Calculations on orthorhombic Pd5Zn2P [No. 55] with r2SCAN meta-GGA yield an energy above hull of 25 meV/atom, a cohesive energy of 3.88 eV/atom, a states at Fermi level of 0.32 per eV per atom, an unenhanced Sommerfeld coefficient of 6.08 mJ/(mol K²) and a density of 10.1 g/cm³. Calculations on Sr2ZnFeO6 [Fm-3m] with r²SCAN+U yield an energy above hull of 79 meV/atom, a states at Fermi level of 0.45 per eV per atom, an unenhanced Sommerfeld coefficient of 10.6 mJ/(mol K²) and a density of 5.61 g/cm³.